First-principles data

According to r²SCAN, La2Ir4Sb3As [P-4m2] has a PDOS(E_F) of lanthanum 5d orbitals per eV per atom of La of 0.54, a PDOS(E_F) of lanthanum 4f orbitals per eV per atom of La of 0.11, a PDOS(E_F) of iridium 5d orbitals per eV per atom of Ir of 0.59, a PDOS(E_F) of antimony 5s orbitals per eV per atom of Sb of 0.026, a PDOS(E_F) of antimony 5p orbitals per eV per atom of Sb of 0.30 and a PDOS(E_F) of arsenic 4s orbitals per eV per atom of As of 0.056.
According to r2SCAN+rVV10, ZnY6Te2 [Pnma] has a PDOS(E_F) of yttrium 4d orbitals per eV per atom of Y of 0.72, a PDOS(E_F) of zinc 3d orbitals per eV per atom of Zn of 0.018, a PDOS(E_F) of tellurium 5s orbitals per eV per atom of Te of 0.007 and a PDOS(E_F) of tellurium 5p orbitals per eV per atom of Te of 0.047.
According to r²SCAN, Cu2Sb3 [R-3c] has a PDOS(E_F) of copper 3d orbitals per eV per atom of Cu of 0.11, a PDOS(E_F) of antimony 5s orbitals per eV per atom of Sb of 0.046 and a PDOS(E_F) of antimony 5p orbitals per eV per atom of Sb of 0.44.
According to r²SCAN, GaHf [Pbcm] has a PDOS(E_F) of hafnium 5d orbitals per eV per atom of Hf of 0.61, a PDOS(E_F) of gallium 4s orbitals per eV per atom of Ga of 0.010 and a PDOS(E_F) of gallium 4p orbitals per eV per atom of Ga of 0.15.
According to r²SCAN, BiAg2NaO4 [P4/nmm] has a PDOS(E_F) of silver 4d orbitals per eV per atom of Ag of 0.37, a PDOS(E_F) of bismuth 6s orbitals per eV per atom of Bi of 0.003, a PDOS(E_F) of bismuth 6p orbitals per eV per atom of Bi of 0.088 and a PDOS(E_F) of oxygen 2p orbitals per eV per atom of O of 0.22.
At the r²SCAN level, NiV3Hf2 [R-3m] shows a PDOS(E_F) of hafnium 5d orbitals per eV per atom of Hf of 0.52, a PDOS(E_F) of vanadium 3d orbitals per eV per atom of V of 1.09 and a PDOS(E_F) of nickel 3d orbitals per eV per atom of Ni of 0.54.
According to r²SCAN, Sn2Ni4YCa [P-6m2] has a PDOS(E_F) of calcium 3d orbitals per eV per atom of Ca of 0.25, a PDOS(E_F) of yttrium 4d orbitals per eV per atom of Y of 0.51, a PDOS(E_F) of nickel 3d orbitals per eV per atom of Ni of 0.56, a PDOS(E_F) of tin 5s orbitals per eV per atom of Sn of 0.022 and a PDOS(E_F) of tin 5p orbitals per eV per atom of Sn of 0.58.
According to r²SCAN, BiAu3 [Pmmn] has a PDOS(E_F) of gold 5d orbitals per eV per atom of Au of 0.10, a PDOS(E_F) of bismuth 6s orbitals per eV per atom of Bi of 0.016 and a PDOS(E_F) of bismuth 6p orbitals per eV per atom of Bi of 0.66.
At the r²SCAN level, Zn3NiZr2 [P63/mmc] shows a PDOS(E_F) of zirconium 4d orbitals per eV per atom of Zr of 1.36, a PDOS(E_F) of nickel 3d orbitals per eV per atom of Ni of 0.79 and a PDOS(E_F) of zinc 3d orbitals per eV per atom of Zn of 0.018.
At the r²SCAN level, Sn3In2Ca3 [Cmcm] shows a PDOS(E_F) of calcium 3d orbitals per eV per atom of Ca of 0.45, a PDOS(E_F) of indium 5s orbitals per eV per atom of In of 0.13, a PDOS(E_F) of indium 5p orbitals per eV per atom of In of 0.34, a PDOS(E_F) of tin 5s orbitals per eV per atom of Sn of 0.068 and a PDOS(E_F) of tin 5p orbitals per eV per atom of Sn of 0.42.
According to r²SCAN, Ce3PbNa4S8 [R-3m] has a PDOS(E_F) of lead 6s orbitals per eV per atom of Pb of 0.001, a PDOS(E_F) of lead 6p orbitals per eV per atom of Pb of 0.003, a PDOS(E_F) of cerium 5d orbitals per eV per atom of Ce of 0.007, a PDOS(E_F) of cerium 4f orbitals per eV per atom of Ce of 4.94 and a PDOS(E_F) of sulfur 3p orbitals per eV per atom of S of 0.004.
According to r²SCAN, SnAu2Lu2 [P42/mnm] has a PDOS(E_F) of lutetium 5d orbitals per eV per atom of Lu of 0.35, a PDOS(E_F) of lutetium 4f orbitals per eV per atom of Lu of 0.001, a PDOS(E_F) of gold 5d orbitals per eV per atom of Au of 0.034, a PDOS(E_F) of tin 5s orbitals per eV per atom of Sn of 0.024 and a PDOS(E_F) of tin 5p orbitals per eV per atom of Sn of 0.22.
At the r2SCAN+rVV10 level, U2AgK3S6 [C2/m] shows a PDOS(E_F) of silver 4d orbitals per eV per atom of Ag of 0.003, a PDOS(E_F) of uranium 6d orbitals per eV per atom of U of 0.058, a PDOS(E_F) of uranium 5f orbitals per eV per atom of U of 0.71 and a PDOS(E_F) of sulfur 3p orbitals per eV per atom of S of 0.030.
According to r²SCAN, Ga9TiSc2 [P4/mmm] has a PDOS(E_F) of scandium 3d orbitals per eV per atom of Sc of 0.45, a PDOS(E_F) of titanium 3d orbitals per eV per atom of Ti of 0.99, a PDOS(E_F) of gallium 4s orbitals per eV per atom of Ga of 0.11 and a PDOS(E_F) of gallium 4p orbitals per eV per atom of Ga of 0.19.
According to r²SCAN, Sc3Th5 [P4/mmm] has a PDOS(E_F) of thorium 6d orbitals per eV per atom of Th of 0.94, a PDOS(E_F) of thorium 5f orbitals per eV per atom of Th of 0.35 and a PDOS(E_F) of scandium 3d orbitals per eV per atom of Sc of 0.96.
At the r²SCAN level, KIn4 [I4/mmm] shows a PDOS(E_F) of indium 5s orbitals per eV per atom of In of 0.043 and a PDOS(E_F) of indium 5p orbitals per eV per atom of In of 0.25.